DFT results

Crystal & Space group & Theory & Remark & Result \\
\hline
Cr3GaN & Cmcm & PBEsol+DMFT & - & largest persistent d-electron local moment in the paramagnet 0.686 μB; largest instantaneous d-shell magnetic moment 2.139 μB; quasiparticle mass enhancement 1.720 \\
YFeF6 & Fm-3m & r2SCAN+U and HSE06 & has imaginary modes & static k value 7 \\